Sr2CaHg2 (I4/mmm, no. 139); DFT (PBEsol); D_calc: 6.33 g/cm3; Fermi-level density of states: 0.65 per eV per atom
CsRb2Tl3Bi2 (Cmcm); DFT (PBE); D_calc: 5.79 g/cm3; formation energy ΔEcp relative to the most competing phases: -22 meV/atom; E_coh: 1.93 eV atom⁻¹
KSrF3 (R3c); r2SCAN meta-GGA; D_calc: 3.14 g/cm3; formation energy ΔEcp relative to the most competing phases: 68 meV/atom; E_coh: 4.70 eV atom⁻¹
GdNiAl (P-62m, no. 189); r2SCAN meta-GGA; D_calc: 7.35 g/cm3; E_coh: 4.63 eV atom⁻¹; Fermi-level density of states: 0.62 per eV per atom